Crystal, Symmetry, Case, Functional, Remark, Result
Cd3Hg2SeTe4, R3m, -, DFT (PBEsol), -, K_0 43 GPa
NpSe2Cl2, C2/m, -, r²SCAN+rVV10, -, elastic constant C46 -0.9 GPa
Co3Ni2AgIn2, R3m, -, r2SCAN meta-GGA, -, cell volume per atom 14.2 Å³/atom
CsGdS4, P4/nbm, -, r²SCAN+rVV10, -, occupied S 3p band center relative to the valence band maximum -3.32 eV
CsPbYBr6, P312, -, r²SCAN+rVV10, -, cell volume per atom 41.4 Å³/atom
Ba2Cd3In, Cm, -, r2SCAN meta-GGA, -, mean Bader atomic volume of barium 30.6 Å3; mean Bader atomic volume of cadmium 32.5 Å3; mean Bader atomic volume of indium 35.4 Å3
ThFe2P2, Pnma, -, r²SCAN+rVV10, -, cell volume per atom 14.5 Å³/atom
Cs2Rb3F6, C2/m, -, r2SCAN meta-GGA, -, saturation magnetisation μ_0M_s 0.040 T; spin polarization ratio at the Fermi level -100 %
Sr2PO3N, Pnma, "Er-for-Sr substitution, Wyckoff position 4c at (0.01, 0.25, 0.2), growth conditions giving the defect its lowest formation energy", r²SCAN with HSE06 band edges, further charges may be stable, formation energy (E_F = E_g/2) 0.81 eV
AgPb2ClBr4, C2/m, -, DFT (PBEsol), -, shortest interatomic distance 2.762 angstrom
Ga2Al2P3As, C2, "neutral Ga vacancy, 32-atom cell, from the pure elements", r2SCAN meta-GGA, doubtful: it includes the strain energy of another functional's geometry, formation energy E_f 4.68 eV
Sc2Se, P-3m1, -, r2SCAN meta-GGA, -, mean Bader atomic volume of scandium 19.9 Å3; mean Bader atomic volume of selenium 28.1 Å3
C15 TaV2, -, -, r2SCAN meta-GGA, -, principal component of the electric field gradient at the tantalum site 0.00 ×10²¹ V/m²; principal component of the electric field gradient at the vanadium site 4.35 ×10²¹ V/m²; η_Q(V) 0.00; absolute value of the nuclear quadrupole coupling constant of vanadium 5.46 MHz; highest NQR transition frequency for V 1.17 MHz
NaCu3O2, P-3m1, -, HSE06 hybrid DFT, -, calculated smallest direct gap 2.600 eV
amorphous Si0.77Mg0.23O1.04N0.49, -, -, r²SCAN+rVV10, a learned potential made the glass, harmonic lattice specific heat C_V at 100 K 0.230 J/g·K; harmonic lattice specific heat C_V at 150 K 0.393 J/g·K; harmonic lattice specific heat C_V at 200 K 0.533 J/g·K; harmonic lattice specific heat C_V at 250 K 0.650 J/g·K; harmonic lattice specific heat C_V at 300 K 0.748 J/g·K; harmonic lattice specific heat C_V at 400 K 0.893 J/g·K
NaSr2Cd2Sb3, Pnma, -, r²SCAN+rVV10, -, m_e* along b 0.13 m_e; electron effective mass along c 0.53 m_e; m_e*[100] 0.82 m_e
Ta4AuC2As, P-6m2, +0.8% biaxial strain in the (0001) plane, TM, -, cell volume per atom 14.4 Å³/atom
LaBi5O9, Cm, -, r²SCAN+SOC, -, intrinsic σ/τ along the most conductive axis at 900 K 0.00088 ×10¹⁸ per Ω m s; undoped electrical conductivity over relaxation time along the second principal axis at 900 K 0.00055 ×10¹⁸ per Ω m s; smallest principal value of intrinsic σ/τ at 900 K 2.9e-05 ×10¹⁸ per Ω m s
BaCa2LaIr, P4/mmm, -, r2SCAN meta-GGA, -, reflectance dip wavelength 700 nm; reflectance at the local minimum of the reflection spectrum 47 %
WSi2N4 monolayer supported on RuAl(110), -, -, r²SCAN+rVV10, -, W_ad (unrelaxed) 0.415 J m⁻²; out-of-plane spacing between the 2D layer and the electrode 3.33 angstrom; WF of the contact 4.88 eV; ΔE_vac on adding the sheet -0.776 eV
Bi2SnO5, Pnma, -, r2SCAN meta-GGA, -, shortest Sn–O distance 1.99 angstrom; shortest Bi–O distance 2.15 angstrom
ordered Mg0.5Cd0.5Te, P-6m2, "superlattice, 4/4 stacking", SG4, -, cell volume per atom 26.4 Å³/atom
K3CuMg2F9, C2/m, -, r2SCAN meta-GGA, -, electron effective mass for density of states calculations 16 m_e; effective density of states at the conduction band edge at 300 K 1.6e+21 per cm³; energy offset of the next same-spin conduction band 4.07 eV; effective mass of a hole (m*_h) 13 m_e; valence band DOS mass 12 m_e; effective density of states at the valence band edge at 300 K 1.1e+21 per cm³
Ag3AuO2, R-3m, -, HSE06 hybrid DFT, -, calculated electronic band gap 1.57 eV
Ta6Nb5Au, Immm, -, r2SCAN meta-GGA, -, Fermi-level density of states 1.00 per eV per atom
CaHg(CO3)2, R-3, -, "an independent-particle absorption spectrum (r²SCAN, shifted to HSE06's gap)", -, calculated absorption onset offset E_onset − E_g 0.87 eV; birefringence Δn at 589 nm 0.223; refractive index at 589 nm 1.80
YNiSiN, P4/nmm, on the lattice of LaNiSiN, r2SCAN meta-GGA, -, ⟨d_NN⟩ 2.058 angstrom; avg. NN distance at the Y site (5 neighbors) 2.638 angstrom
AgSbSeS, Pnma, -, HSE06 hybrid DFT, -, calculated electronic band gap 1.88 eV
Ni4Cu4Zn, I4/mmm, "Au-for-Cu substitution, 1 of 12 replaced", DFT (PBEsol), -, electronic DOS in a window of about ±0.4 eV centered on the Fermi energy 1.020 states/eV per atom
TiMn2S6, C2/m, pressure: 4 GPa, HSE06 hybrid DFT, -, max. atomic spin moment m_s 3.233 μ_B
MgTiIrRh, F-43m, -, HISS, -, Hill-averaged shear modulus G_H 135.6 GPa; VRH Young's modulus 336.5 GPa; C11 398.1 GPa; C12 125.3 GPa; C44 135.1 GPa; Poisson's ratio (Voigt–Reuss–Hill average) 0.241
Ba5ZrN4F2(010), Amm2, "terminated by F over 2 Ba, from the bulk band edges", HSE06 hybrid DFT, "The ionisation energy lies outside the usual range, so it may be wrong", surface electron affinity -0.06 eV